Calculated properties

compound	space group	theory	remark	enthalpy of formation [eV per atom]
CoMnCrO4	P4_122	r2SCAN+U	-	-1.91
EuMg2La	Fm-3m	SOGGA	-	-0.08
Pd3Al2GaO6	C2/m	r²SCAN	-	-1.96
Ge2H6O2Te	Cmcm	SevenNet-0 (machine-learned potential)	doubtful: it includes the strain energy of another functional's geometry	0.00
Pr2Zn3Ge6	Cmcm	r²SCAN	-	-0.44
HfCrFe	Imma	r²SCAN	-	-0.04
Ti2NbSi2	P4/mbm	r²SCAN	-	-0.80
Sr6GaN2	C2/m	r2SCAN+rVV10	-	-0.52
SnTe2	P63mc	SOGGA	-	-0.14
GdNiBr	P-3m1	r2SCAN+rVV10	-	-1.16
P11I3	Cm	r2SCAN+rVV10	-	0.04
HfTi2Li3	P4/mmm	optB88-vdW	doubtful: it includes the strain energy of another functional's geometry	0.48